- Ca2Ni3AlP4 (P-4m2, no. 115): DFT (r2SCAN) CIELAB lightness 67, color coordinate a* 2, b* (CIELAB color) -4, C* (CIELAB color) 5
- Li3Mg5PbSb3 (R3m, no. 160): hybrid DFT (HSE06) calculated band gap E_g 0.70 eV